Computed values

Within r²SCAN+rVV10, monoclinic RbKPb2S3 (Cc) is found to have a unit-cell volume (28 atoms) of 912.0 Å³ and a volume per atom of 32.57 Å³. Within r²SCAN, Ti2Ir2SnTe (I-42d) is found to have a unit-cell volume (24 atoms) of 464.9 Å³.